Simulation summary

formula & space group & system & method & remark & result & experiment \\
\hline
Sr$_{6}$N$_{2}$Te$_{3}$ & I4/mmm, no. 139 & - & r²SCAN+rVV10 & - & Δa/a$_{0}$ in percent at a ΔV/V$_{0}$ of 1% 0.32; Δc/c (%) per 1% ΔV/V 0.37 & - \\
Rh$_{2}$S$_{2}$BrCl & Cm, no. 8 & - & hybrid DFT (HSE06) & - & theoretical minimum vertical gap between the valence and conduction bands 1.91 eV; theoretical band-gap energy (incl. SOC) 1.90 eV & - \\
Sr2Ge & Fm-3m & at 600 K & DFT (r2SCAN) & - & lattice thermal conductivity 1.8 W/mK; isotopically pure lattice thermal conductivity 1.8 W/mK; phonon thermal conductivity for a grain size of 100 nm 1.5 W/mK; thermal diffusivity α (lattice only) 1.6 mm²/s; ρc_v 1.11 MJ/(m³ K); heat-capacity-weighted anharmonic phonon linewidth as a percentage of frequency 6.4 & - \\
rock-salt HgO & Fm-3m & at 16 GPa & DFT (r2SCAN) & - & lattice parameter a 4.726 Å; calculated density 13.63 g/cm3; mean nearest-neighbour (NN) spacing 2.363 Å; smallest first-neighbour distance of mercury 2.363 Å; longest Hg–neighbour distance in the first coordination sphere 2.363 Å; volumetric strain -8.923 % & HgO (Pnma) at ambient pressure: density = 11.14 g/cm³ (293 K, red form) \\
cubic LaMg$_{2}$(110) on top of C-type Dy$_{2}$O$_{3}$(110) & - & - & r²SCAN+rVV10 with HSE06 band edges & this method failed a lab check: a barrier's change between two metals on one substrate; 4f levels left out & barrier height Φ$_{Bn}$ 0.80 eV; barrier height Φ$_{Bp}$ 4.69 eV & - \\
SrCa$_{4}$Rh & Immm, no. 71 & - & DFT (r2SCAN) & - & strontium electric field gradient (V$_{zz}$) -1.65 ×10²¹ V/m²; (V$_{xx}$ − V$_{yy}$)/V$_{zz}$ at the Sr site 0.45; absolute value of the nuclear quadrupole coupling constant of strontium 12.2 MHz; highest Sr NQR frequency 2.00 MHz; rhodium electric field gradient (V$_{zz}$) -8.27 ×10²¹ V/m²; (V$_{xx}$ − V$_{yy}$)/V$_{zz}$ at the Rh site 0.70 & - \\
Nb$_{6}$VPt & Pm-3, no. 200 & - & DFT (r2SCAN) & - & m(V) 1.31 μB & - \\
CdZnTe2 & P-4m2 & - & TM & - & average volume per atom 30.9 Å³/atom & - \\